{"compound": "Ba2SrIn2", "space_group": "P-3m1", "method": "DFT-r2SCAN", "energy above hull (E_hull) [meV per atom]": 54, "atomization energy per atom [eV per atom]": 2.57, "density of states at the Fermi level [per eV per atom]": 0.27, "band value of the electronic specific heat coefficient [mJ/(mol K²)]": 3.15, "mass density [g/cm^3]": 4.56}
{"compound": "Cr2(PO4)3", "space_group": "R-3c", "method": "r2SCAN+U", "phonon entropy S_ph(50 K) [J/(mol K)]": 24, "phonon entropy S_ph(100 K) [J/(mol K)]": 71, "phonon entropy S_ph(200 K) [J/(mol K)]": 180, "phonon entropy S_ph(298 K) [J/(mol K)]": 280, "phonon entropy S_ph(600 K) [J/(mol K)]": 510, "phonon entropy S_ph(1000 K) [J/(mol K)]": 709}
{"compound": "Rb₃PaU₂Te₆", "space_group": "C2/m", "method": "r2SCAN+rVV10", "energy above hull (E_hull) [meV per atom]": 10, "atomization energy per atom [eV per atom]": 4.24, "density of states at the Fermi level [per eV per atom]": 0.29, "band value of the electronic specific heat coefficient [mJ/(mol K²)]": 8.2, "mass density [g/cm^3]": 6.31, "formation energy with SOC [eV per atom]": -1.182}
{"compound": "LuMnO₃", "space_group": "Pnma", "method": "r2SCAN+U", "constant-volume heat capacity at 50 K [J/(mol K)]": 15.5, "constant-volume heat capacity at 100 K [J/(mol K)]": 39.5, "constant-volume heat capacity at 200 K [J/(mol K)]": 78.0, "constant-volume heat capacity at 298 K [J/(mol K)]": 97.5, "constant-volume heat capacity at 600 K [J/(mol K)]": 116.5, "constant-volume heat capacity at 1000 K [J/(mol K)]": 121.5}
{"compound": "BaTi4S8", "space_group": "R-3m", "method": "DFT-r2SCAN", "energy above hull (E_hull) [meV per atom]": 0.0, "atomization energy per atom [eV per atom]": 5.16, "density of states at the Fermi level [per eV per atom]": 0.46, "band value of the electronic specific heat coefficient [mJ/(mol K²)]": 14.2, "mass density [g/cm^3]": 3.10}
{"compound": "ordered ZrSb₀.₅As₀.₅", "space_group": "P6₃/mmc", "method": "DFT-r2SCAN", "energy above hull (E_hull) [meV per atom]": 0.0, "atomization energy per atom [eV per atom]": 5.34, "density of states at the Fermi level [per eV per atom]": 0.28, "band value of the electronic specific heat coefficient [mJ/(mol K²)]": 1.32, "mass density [g/cm^3]": 7.03, "formation energy with SOC [eV per atom]": -1.139}
{"compound": "NbMo2Se4Te2", "space_group": "P-6m2", "system": "-0.8% uniaxial strain along [11-20]", "method": "PBEsol+DMFT", "Sommerfeld coefficient γ [mJ/(mol K²)]": 21.942}
{"compound": "Sr₂CaGa₂Ge₂", "space_group": "Immm", "method": "DFT-r2SCAN", "energy above hull (E_hull) [meV per atom]": 27, "atomization energy per atom [eV per atom]": 3.40, "density of states at the Fermi level [per eV per atom]": 0.27, "band value of the electronic specific heat coefficient [mJ/(mol K²)]": 4.41, "mass density [g/cm^3]": 4.48}
{"compound": "Ta₃Ir", "space_group": "Pm3̄n", "method": "DFT-r2SCAN", "lowest q = 0 optical phonon frequency ν_opt (minus sign if imaginary) [cm-1]": 95.78, "direction-averaged CLTE at 300 K [×10⁻⁶ K⁻¹]": 5.136, "mode-averaged Grüneisen parameter at T = 300 K": 1.697, "Cp (300 K) [J/(mol K)]": 97.72, "298.15 K entropy [J/(mol K)]": 145.76}
{"compound": "Sr3Pd3Cu", "space_group": "C2/m", "method": "DFT-r2SCAN", "energy above hull (E_hull) [meV per atom]": 34, "atomization energy per atom [eV per atom]": 3.57, "density of states at the Fermi level [per eV per atom]": 0.30, "band value of the electronic specific heat coefficient [mJ/(mol K²)]": 4.90, "mass density [g/cm^3]": 6.20}
{"compound": "Sr₃UZr₂N₆", "space_group": "C2/m", "method": "DFT-r2SCAN", "constant-volume heat capacity at 50 K [J/(mol K)]": 43, "constant-volume heat capacity at 100 K [J/(mol K)]": 119, "constant-volume heat capacity at 200 K [J/(mol K)]": 212, "constant-volume heat capacity at 298 K [J/(mol K)]": 252, "constant-volume heat capacity at 600 K [J/(mol K)]": 286, "constant-volume heat capacity at 1000 K [J/(mol K)]": 294}
{"compound": "Ag₂PtZrO₅", "space_group": "Pnma", "method": "PET-MAD, harmonic, at constant volume, on a structure that the potential relaxed and DFT didn't", "harmonic vibrational heat capacity at T = 298 K using a machine-learning force field (MLFF) [J/(mol K)]": 180.0}
{"compound": "Zn6Ga12Sn", "space_group": "R-3m", "method": "DFT-r2SCAN", "energy above hull (E_hull) [meV per atom]": 99, "atomization energy per atom [eV per atom]": 2.33, "density of states at the Fermi level [per eV per atom]": 0.35, "band value of the electronic specific heat coefficient [mJ/(mol K²)]": 15.6, "mass density [g/cm^3]": 6.51, "formation energy with SOC [eV per atom]": 0.100}
{"compound": "Ba₂Pd₂Sn", "space_group": "Immm", "method": "DFT-r2SCAN", "energy above hull (E_hull) [meV per atom]": 56, "atomization energy per atom [eV per atom]": 3.81, "density of states at the Fermi level [per eV per atom]": 0.55, "band value of the electronic specific heat coefficient [mJ/(mol K²)]": 6.45, "mass density [g/cm^3]": 7.15, "formation energy with SOC [eV per atom]": -0.703}
{"compound": "FeN", "space_group": "I4/mmm", "method": "PBEsol+DMFT", "Sommerfeld coefficient γ [mJ/(mol K²)]": 71.40}
{"compound": "Ba2La2NiTe2O12", "space_group": "R-3", "method": "r2SCAN+U", "phonon entropy S_ph(50 K) [J/(mol K)]": 36, "phonon entropy S_ph(100 K) [J/(mol K)]": 124, "phonon entropy S_ph(200 K) [J/(mol K)]": 291, "phonon entropy S_ph(298 K) [J/(mol K)]": 428, "phonon entropy S_ph(600 K) [J/(mol K)]": 718, "phonon entropy S_ph(1000 K) [J/(mol K)]": 950}